Simulation summary

According to r2SCAN+rVV10, cubic ZnTe (zinc telluride) (space group F-43m) has a conventional cell volume (8 atoms) of 225.0 Å³. According to SevenNet-l3i5 (machine-learned potential), L21 TaCo2Al has a conventional cell volume of 211.2 Å³ and a number of formula units Z of 4. At the optB86b-vdW level, Mg2ZrN2 (space group P-3m1) shows a conventional cell volume of 68.20 Å³ and a number of formula units Z of 1. According to PET-MAD-S 1.6 (machine-learned potential), trigonal Zr3WMo2N6 (space group P3m1) has a conventional cell volume of 134.7 Å³, a number of atoms in the cell of 12 and a volume per atom of 11.23 Å³. At the r2SCAN meta-GGA level, rhombohedral AgTlS2 (space group R-3m) shows a conventional cell volume (hexagonal axes) of 247.9 Å³ and a number of formula units Z of 3. According to PET-OMAD-S+D3(BJ) (machine-learned potential), hexagonal WS2 (tungsten disulphide) (space group P63/mmc) has a conventional cell volume of 99.16 Å³, a number of atoms in the cell of 6 and a volume per atom of 16.53 Å³. According to DFT (PBE), triclinic Fe2Hf2Ta2O11 (space group P-1) has a conventional cell volume of 227.5 Å³ and a number of atoms in the cell of 17. At the EAM (force field) level, tetragonal Ag9Cu (space group P4/mmm) shows a conventional cell volume of 165.6 Å³ and a number of formula units Z of 1. According to r2SCAN+rVV10, tetragonal KMgBi (space group P4/nmm) has a conventional cell volume (6 atoms) of 197.9 Å³ and a volume per atom of 32.99 Å³. At the HSE06 hybrid DFT level, orthorhombic Ba3SrO8 (space group Imm2) shows a conventional cell volume of 481.5 Å³ and a number of formula units Z of 2. At the HSE06 hybrid DFT level, monoclinic Ag5Al3 (space group C2/m) shows a conventional cell volume of 268.1 Å³ and a number of atoms in the cell of 16. At the PET-OMAD-S (machine-learned potential) level, monoclinic TiS2 (titanium(IV) sulfide) (space group P21/c) shows a conventional cell volume (Z = 4) of 206.6 Å³. At the r2SCAN+rVV10 level, orthorhombic BiInSe (space group Pnma) shows a conventional cell volume (Z = 4) of 367.9 Å³ and a volume per atom of 30.66 Å³. According to r2SCAN meta-GGA, cubic Sc4C3 (space group I-43d) has a conventional cell volume of 373.8 Å³ and a number of atoms in the cell of 28. According to DFT (PBEsol), In3Ga2AlN6 (space group Cm) has a conventional cell volume of 315.7 Å³, a number of atoms in the cell of 24 and a volume per atom of 13.16 Å³. According to r2SCAN meta-GGA, orthorhombic SrPdCd2 (space group Cmcm) has a conventional cell volume (Z = 4) of 385.3 Å³. At the r2SCAN meta-GGA level, MoCuNi2 (space group Pmm2) shows a conventional cell volume of 48.00 Å³ and a number of atoms in the cell of 4. At the r2SCAN meta-GGA level, tetragonal V3Al2 (space group I4/mmm) shows a conventional cell volume of 143.5 Å³ and a number of atoms in the cell of 10. At the PET-MAD-S 1.6+D3(BJ) (machine-learned potential) level, monoclinic KAgCdSe2 (space group P2/c) shows a conventional cell volume of 281.4 Å³ and a number of formula units Z of 2. At the r2SCAN meta-GGA level, hexagonal Ni6Ge2Si (space group P-62m) shows a conventional cell volume of 103.9 Å³ and a number of formula units Z of 1. According to MACE-MPA-0 (machine-learned potential), hexagonal SrIn2P2 (space group P63/mmc) has a conventional cell volume (10 atoms) of 269.1 Å³. At the DFT (PBEsol) level, monoclinic SnGe4Se5 (space group C2/m) shows a conventional cell volume of 448.2 Å³ and a number of formula units Z of 2. According to Stillinger-Weber (force field), rhombohedral Cd2STe (space group R3m) has a conventional cell volume (hexagonal axes) of 349.6 Å³ and a number of formula units Z of 3. According to vdW-DF-C09, monoclinic SrNb2O6 (strontium metaniobate) (space group C2/m) has a conventional cell volume (Z = 2) of 261.5 Å³ and a volume per atom of 14.53 Å³.